First-principles data

crystal; symmetry; method; remark; result
cubic Cs2AgSbCl6; -; HSEsol; -; unit-cell volume (40 atoms) 1189 Å³
Ge7Si; P3m1; LDA; -; "unit cell volume 175.3 Å³; number of formula units Z 1"
Ag2PdH2; #139; r²SCAN; -; "unit cell volume (10 atoms) 116.0 Å³; volume per atom 11.60 Å³"
Ti; #191; r²SCAN; -; "cell volume V (3 atoms) 51.45 Å³; volume per atom 17.15 Å³"
ZnRh7; Fm-3m; r²SCAN; -; unit-cell volume (32 atoms) 437.3 Å³
HfTi2CN; #44; r2SCAN+SOC; -; unit cell volume (Z = 2) 127.3 Å³
Sc3In2N5; C2/m; PBEsol; -; "unit cell volume 234.3 Å³; number of formula units Z 2; volume per atom 11.71 Å³"
Cu3Ir4Si2; #164; HISS; -; "cell volume V 112.4 Å³; number of atoms in the cell 9"
GaAl2Sb3; #156; PET-OMat-S (machine-learned potential); -; "unit-cell volume (Z = 1) 181.0 Å³; volume per atom 30.16 Å³"
ZrMnZnCu3; #160; LDA; -; "conventional cell volume (hexagonal axes) 236.0 Å³; number of formula units Z 3; volume per atom 13.11 Å³"
LiAl2SbTe2; #119; r2SCAN+rVV10; -; "volume of the unit cell (12 atoms) 352.4 Å³; volume per atom 29.37 Å³"
Ti4O3N2; #5; r²SCAN; -; "cell volume 1091 Å³; number of atoms in the cell 108"
K2BaTe2; Cmc21; r2SCAN+rVV10; -; "unit cell volume 785.4 Å³; number of atoms in the cell 20"
NbPd; #51; HSE06; -; "conventional cell volume (Z = 2) 63.88 Å³; volume per atom 15.97 Å³"
Sr2Co3Ag4; #69; HSE06; "not the ground state; doubtful"; unit cell volume (36 atoms) 743.3 Å³
Cd2TiO4; #227; r²SCAN; -; "volume of the unit cell 726.9 Å³; number of atoms in the cell 56; volume per atom 12.98 Å³"
TiTaB3; #63; PBEsol; -; "volume of the unit cell 189.8 Å³; number of atoms in the cell 20"
ZnWN2; P63mc; BEEF-vdW; -; "cell volume 87.35 Å³; number of formula units Z 2"
Pt4Cd3Zn; #123; r²SCAN; -; "unit cell volume 130.7 Å³; number of formula units Z 1; volume per atom 16.34 Å³"
CsInNb2O7; #123; PBEsol; -; conventional cell volume (11 atoms) 165.5 Å³
CaCl2; #12; HSE06; -; "volume of the unit cell 805.2 Å³; number of atoms in the cell 24"
GeSiO4; #109; PBEsol; -; cell volume (24 atoms) 209.2 Å³
olivine-type Mg2SiSe4; -; r2SCAN+rVV10; -; "cell volume V 645.7 Å³; number of formula units Z 4; volume per atom 23.06 Å³"
HfGa2Al3; #115; r2SCAN+SOC; -; "cell volume 106.4 Å³; number of formula units Z 1"